Compound	Symmetry	Case	Theory	Harmonic average of the effective mass of holes over crystal directions [m_e]
ScBiS₃	R3c	-1% biaxial strain in the (0001) plane	vdW-DF2	1.022